Computed values

| Compound | Space group | Theory | Result |
|---|---|---|---|
| LiCo2FeS4 | C2 | r2SCAN | cell volume V 597.1 Å³; number of atoms in the cell 32 |
| NpBr3 | P6_3/m, no. 176 | HISS | cell volume V 242.8 Å³; number of formula units Z 2 |
| Hf2InC MAX phase | - | LAK | cell volume V 144.8 Å³; number of atoms in the cell 8 |
| Ga3Al5As8 | P3m1, no. 156 | GFN1-xTB (tight binding) | cell volume V (16 atoms) 360.1 Å³ |
| Ta4Nb | P-1 | HSE06 | cell volume V 90.38 Å³; number of formula units Z 1 |
| LaNi2Sn | R-3m | vdW-DF-C09 | cell volume V (hexagonal axes) 231.7 Å³; number of atoms in the cell 12; volume per atom 19.31 Å³ |
| HgCd3Se4 | P-4m2, no. 115 | r2SCAN+rVV10 | cell volume V 228.3 Å³; number of atoms in the cell 8 |
| YNiO3 | Pnma | r2SCAN | cell volume V 210.2 Å³; number of formula units Z 4 |
| LiScO2 | P6_3/mmc, no. 194 | r2SCAN | cell volume V 80.08 Å³; number of formula units Z 2; volume per atom 10.01 Å³ |
| Ba2CaPbSe4 | P2/m, no. 10 | HSE06 | cell volume V (Z = 1) 255.9 Å³ |
| HgZnSe2 | P3m1, no. 156 | PBEsol | cell volume V 102.3 Å³; number of formula units Z 1 |
| MnThV2O8 | I-4m2, no. 119 | r2SCAN+U | cell volume V (24 atoms) 326.2 Å³ |
| GeSi7 | R3, no. 146 | PBEsol | cell volume V (hexagonal axes) 438.9 Å³; number of formula units Z 3 |
| RuO2 | P4_2/mnm, no. 136 | WC | cell volume V 62.29 Å³; number of formula units Z 2 |
| Ca3SnTe4 | Cmcm, no. 63 | r2SCAN+rVV10 | cell volume V 1026 Å³; number of formula units Z 4; volume per atom 32.06 Å³ |
| Mg5Se2Te3 | I-4m2, no. 119 | PET-OMAD-S (machine-learned potential) | cell volume V (20 atoms) 605.3 Å³ |
| ScAl2GaN4 | Cmmm, no. 65 | r2SCAN | cell volume V 150.7 Å³; number of formula units Z 2 |
| InGa2Sb3 | I-4m2, no. 119 | PBEsol | cell volume V 366.5 Å³; number of formula units Z 2 |
| Y2LaNi | P4mm, no. 99 | r2SCAN | cell volume V (4 atoms) 111.3 Å³; volume per atom 27.82 Å³ |
| Zr3Ni2Ge4 | C2/m, no. 12 | r2SCAN | cell volume V 295.9 Å³; number of atoms in the cell 18; volume per atom 16.44 Å³ |
| Bi2In4SeTe8 | Cm, no. 8 | PET-OMat-S+D3(BJ) (machine-learned potential) | cell volume V (30 atoms) 921.0 Å³ |
| Ti3MoCo2 | P4/mmm, no. 123 | MS-B86bl | cell volume V 83.52 Å³; number of formula units Z 1; volume per atom 13.92 Å³ |
| MgPd5Te | P4/mmm, no. 123 | PBEsol | cell volume V 116.0 Å³; number of formula units Z 1 |
| ScTaC2 | P6_3/mmc, no. 194 | PBE | cell volume V 94.19 Å³; number of atoms in the cell 8 |